compound & space group & case & experimental value & theory & remark & result \\
\hline
CsGeP & P6₃mc, #186 & - & - & r2SCAN+rVV10 & - & volume 28.4 Å³/atom \\
ZnPtPdY & R3m, #160 & - & - & DFT-r2SCAN & - & plasma frequency 5.02 eV; rms Fermi velocity 6.60 ×10⁵ m/s; resistivity times mean free path 13.9 ×10⁻¹⁶ Ω m²; lowest plasma frequency 3.70 eV; highest plasma frequency 5.57 eV; resistivity times mean free path along best axis 11.6 ×10⁻¹⁶ Ω m² \\
Pt4Cu3Ga & P4/mmm & - & - & DFT-r2SCAN & - & interband ε2 (3 eV) 11; interband ε2 (5 eV) 5.8 \\
Ru₂LaBaGe₂ & P4mm, #99 & - & - & DFT-r2SCAN & - & interband ε2 (0.5 eV) 21; interband ε2 (0.75 eV) 14; interband ε2 (1 eV) 21; interband ε2 (1.25 eV) 24; interband ε2 (1.5 eV) 20; interband ε2 (2 eV) 15 \\
Pd₆La₂BAs & R-3m, #166 & - & - & DFT-r2SCAN & - & field gradient Vzz (La) -0.52 ×10²¹ V/m²; field gradient's asymmetry (La) 0.00; quadrupole coupling size (La) 2.61 MHz; highest NQR line (La) 0.560 MHz; field gradient Vzz (B) -0.05 ×10²¹ V/m²; field gradient's asymmetry (B) 0.00 \\
CuSi₂BP₄ & I-42m, #121 & - & - & HSE06+D3 & - & static dielectric constant 11.6 \\
wurtzite InAs & P63mc & electrons & - & r2SCAN + SOC & The undoped crystal's own electrons and holes change the coefficient by 10 μV/K or more up to 10¹⁸ per cm³ at 600 K and up to 10¹⁸ at 900 K, and the second set's often at heavier doping and lower temperature too. Those values hang on the gap, and on giving electrons and holes the same relaxation time. r2SCAN usually makes a gap too narrow. HSE06 gives these bands a gap of 0.36 eV & highest power factor over relaxation time (300 K) 0.45 ×10¹⁰ W/(m K² s); highest power factor over relaxation time (600 K) 1.5 ×10¹⁰ W/(m K² s); highest power factor over relaxation time (900 K) 3.3 ×10¹⁰ W/(m K² s) \\
paraelectric hexagonal MnYO₃ & - & - & MnYO3 (hexagonal, P63cm): density 5.14 g/cm³ (single crystal) & DFT-r2SCAN & - & density 5.13 g/cm³; cohesive energy 6.19 eV/atom \\
IrScF₆ & R-3, #148 & - & - & r2SCAN shifted to the HSE06 gap & - & refractive index at 589 nm (across c) 1.64; refractive index at 589 nm (along c) 1.66 \\
BeZn₃Te₄ & I-42m, #121 & temperature: 900, bands: hse06, carriers: holes, doping: 19 & - & strained cells' levels (r2SCAN, without spin-orbit coupling) & - & holes' deformation potential 2.0 eV \\
BaSiS₃ & C2/c, #15 & at T = 300 K & - & r2SCAN+rVV10 & - & cubic forces at classical thermal displacements percent of harmonic 18; four phonon percent of heat carrying phonons scattering 8; tunnelling percent of conductivity 13 \\
film of C49 ZrSi₂(010) on hexagonal MoTe₂(0001) & - & - & - & r2SCAN+rVV10 & - & shortest distance across 2.88 Å; interface dipole -0.786 eV \\
InAuDy & P-62m, #189 & - & - & DFT-r2SCAN & - & states at Fermi level with spin-orbit coupling 0.32 per eV per atom \\
C₁₄H₁₉NO₅ & P1, #1 & - & - & r2SCAN+rVV10 & - & energy above hull 184 meV/atom; cohesive energy 4.71 eV/atom; density 1.37 g/cm³ \\
Y₄LiSe₅ & I4/m, #87 & - & - & DFT-r2SCAN & - & permittivity at 633 nm (ε1) -1.5; permittivity at 633 nm (ε2) 1.7 \\
AgSe₂O₅ & C2/c, #15 & at T = 300 K & - & r2SCAN+rVV10 & - & lattice thermal conductivity within one 100 nm grain (a) 1.4 W/(m K); lattice thermal conductivity within one 100 nm grain (b) 1.8 W/(m K); lattice thermal conductivity within one 100 nm grain (c) 2.0 W/(m K) \\